crystal & symmetry & case & theory & remark & result & observed \\
\hline
RbAgPu2Se4 & Cmcm & - & r2SCAN+rVV10 & - & E$_{hull}$ 4 meV per atom; cohesive energy per atom 4.32 eV atom⁻¹; theoretical density 7.30 g/cm³; E$_{form}$ (SOC) -1.519 eV atom⁻¹ & - \\
PtAgAu$_{3}$ & C2/c & - & DFT-r2SCAN & - & occupation n_5d per Pt atom 9.3; Pt 5d-band center vs. E$_{F}$ (occupied states) -2.38 eV; occupation n_4d per Ag atom 9.8; Ag 4d-band center vs. E$_{F}$ (occupied states) -4.48 eV; occupation n_5d per Au atom 9.7; Au 5d-band center vs. E$_{F}$ (occupied states) -4.24 eV & - \\
10H-carborundum & P3m1 & +0.5% uniaxial strain along [0001] & GFN1-xTB (tight binding) & - & calculated band-gap energy 2.28 eV & unstrained SiC (phase not stated): band gap = 3.3 eV \\
PbBi$_{2}$CdO$_{6}$ & R3 & - & DFT-r2SCAN & - & average on-site harmonic force constant for lead 314 N/m; average on-site harmonic force constant for bismuth 172 N/m; average on-site harmonic force constant for cadmium 135 N/m; average on-site harmonic force constant for oxygen 129 N/m & - \\
Rb$_{4}$BeBr$_{6}$ & Cm & - & r2SCAN+rVV10 & - & effective mass of holes in the b direction 6.8 m_0; hole effective mass along [10$\bar{1}$] 7.0 m_0; effective hole mass 21° away from the [101] direction 25 m_0 & - \\
SrSnF$_{4}$ & P4/nmm & (102) facet, F termination above F and F & r2SCAN+rVV10 & - & E − E$_{VBM}$ of occupied surface states 0.44 eV; mean tensile surface stress (τ$_{11}$ + τ$_{22}$)/2 0.8 N/m & - \\
LaGe3 & P63/mmc & - & DFT-r2SCAN & - & mean interband ε″ (800–2500 nm) 27 & - \\
In$_{7}$AlAs$_{8}$ & F$\bar{4}$3m & nickel replacing indium, site 4a at 0 0 0, in the growth that favours it most & r2SCAN+rVV10 with HSE06 band edges & - & midgap formation energy 1.53 eV & - \\
TlSn$_{3}$Te$_{4}$ & Cmmm & - & r2SCAN+rVV10 & - & net magnetic moment μ 0.00 Bohr magnetons per atom & - \\
VFeIrRh & I$\bar{4}$m2 & molybdenum replacing iron, 1 in 8 & TM & doubtful & density of states within about 0.4 eV of the Fermi energy 0.836 states/eV per atom; spin polarization near the Fermi level -2.15 %; net spin magnetic moment per cell 1.82 μ_B; largest single-site spin moment (m$_{max}$) 2.524 μ_B & - \\
Nb2GaC MAX phase & P63/mmc & +1.5% biaxial strain in the (0001) plane, other dimensions held & MACE-MPA-0 (machine-learned potential) & - & strain energy 7.809 meV per atom; average in-plane normal stress (+ tensile, − compressive) 5.460 GPa & - \\
Zr$_{2}$NbZn & P4/mmm & - & DFT-r2SCAN & - & volume-specific absorption cross-section σ$_{abs}$/V of a small sphere in H₂O (400–700 nm) 14 μm²/μm³; volume-specific absorption cross-section σ$_{abs}$/V of a small sphere in H₂O (700–1350 nm) 5.5 μm²/μm³ & - \\
RbBi2 & Fd-3m & - & DFT-PBEsol & - & lattice parameter a 9.493 Å; theoretical density 7.819 g/cm³; average nearest-neighbor distance 3.549 Å & a = 9.609 Å (C15) \\
Y6Ru5Zn & Immm & - & DFT-r2SCAN & - & occupation n_4d per Y atom 2.1; Y 4d-band center vs. E$_{F}$ (occupied states) -1.81 eV; occupation n_4d per Ru atom 7.5; Ru 4d-band center vs. E$_{F}$ (occupied states) -1.49 eV; occupation n_3d per Zn atom 9.9; Zn 3d-band center vs. E$_{F}$ (occupied states) -7.29 eV & - \\
Be6TeO5 & P31m & - & DFT (LDA) & doubtful: the cell and its end members may not have kept one structure & ΔH$_{mix}$ relative to BeO (P63mc) and BeTe (P63mc) 393.9 meV per atom & - \\
InGa$_{2}$Se$_{4}$ & Cc & - & r2SCAN+rVV10 & - & r2SCAN Boltzmann-transport lattice thermal conductivity κ$_{l}$ along the best-conducting direction at 300 K 0.58 W/(m·K) & - \\
Ti$_{2}$VO$_{6}$ & Pnnm & at 300 K & r2SCAN+U & - & heat-carrier mean free path (median) 29 nm; median velocity of the phonons responsible for heat conduction 3.9 km/s; median relaxation time of heat-carrying phonons 6.5 ps & - \\
Sm$_{3}$GaO$_{6}$ & Cmc2$_{1}$ & - & DFT-r2SCAN & - & gravimetric heat capacity at constant volume (298 K) 0.325 J/g·K & - \\
MoNi$_{3}$ & Pmmn & (001) facet, 2 Ni termination above MoNi & DFT-r2SCAN & - & out-of-plane displacement of outer nickel atoms (positive away from the slab centre) -0.12 Å & - \\
MgHfRhIn & P4mm & - & DFT-r2SCAN & metallic, and in good metals electrons carry most of the heat & bulk-to-shear modulus ratio 1.84; longitudinal sound velocity v$_{L}$ 4.02 km/s; v$_{t}$ 2.26 km/s; average speed of sound 2.51 km/s; θ$_{D}$ 281 K; glass limit of κ$_{lat}$ 0.67 W/(m·K) & - \\
PuCmFe$_{4}$ & R$\bar{3}$m & - & DFT-r2SCAN & - & ΔH$_{f}$ 0.02 eV atom⁻¹ & - \\
CsTl2CdCl5 & I4/mcm & - & r2SCAN+rVV10 & - & ⟨q$_{Bader}$⟩(Cs) 0.87 e; ⟨q$_{Bader}$⟩(Tl) 0.75 e; ⟨q$_{Bader}$⟩(Cd) 1.14 e; ⟨q$_{Bader}$⟩(Cl) -0.70 e & - \\
LaRu$_{2}$Sn$_{2}$B & P4/mmm & - & DFT-r2SCAN & - & atomic volume 18.8 Å3/atom & - \\
ScRe$_{2}$O$_{6}$ & P2$_{1}$/c & - & DFT-r2SCAN & - & principal EFG component V$_{zz}$ at the Sc site 4.59 ×10²¹ V/m²; Sc quadrupolar asymmetry parameter η$_{Q}$ 0.39; Sc quadrupolar coupling constant C$_{Q}$ (absolute value) 24.4 MHz; highest-frequency Sc NQR line 5.16 MHz; principal EFG component V$_{zz}$ at the Re site -9.67 ×10²¹ V/m²; Re quadrupolar asymmetry parameter η$_{Q}$ 0.45 & - \\